{"formula": "Ca2Pd", "sg": "Pnma", "xc": "DFT-r2SCAN", "ΔEf [eV atom⁻¹]": -0.51}
{"formula": "Ti₃V", "sg": "Cmcm", "xc": "PET-MAD-S 1.6 (machine-learned potential)", "ΔEf [eV atom⁻¹]": 0.07}
{"formula": "La₈Ir₃Au₃N", "sg": "R3̄m", "xc": "DFT-r2SCAN", "ΔEf [eV atom⁻¹]": -0.86}
{"formula": "Hf₃Zr₃NiSb₂", "sg": "P6̄2m", "xc": "PET-OMat-S (machine-learned potential)", "ΔEf [eV atom⁻¹]": -0.56}
{"formula": "NaNi(NO3)2", "sg": "R-3", "xc": "r2SCAN+U", "ΔEf [eV atom⁻¹]": -0.74}
{"formula": "Na₂AgCl", "sg": "Cmcm", "xc": "SevenNet-0 (machine-learned potential)", "ΔEf [eV atom⁻¹]": -0.88}
{"formula": "CaSi2B2O8", "sg": "P-1", "xc": "DFT-r2SCAN", "ΔEf [eV atom⁻¹]": -2.83}
{"formula": "Ni₂CoSe₄", "sg": "Cm", "xc": "DFT-r2SCAN", "ΔEf [eV atom⁻¹]": -0.32}